Computed values

With r2SCAN, we obtain for HfZr3C2Te2 (P3m1) (remark: metallic, and in good metals electrons carry most of the heat) a B/G of 1.47, a longitudinal sound velocity of 5.72 km/s, a shear wave velocity of 3.42 km/s, an average speed of sound of 3.78 km/s, a Debye temperature TD of 429 K and a minimum phonon thermal conductivity of 1.0 W m-1 K-1.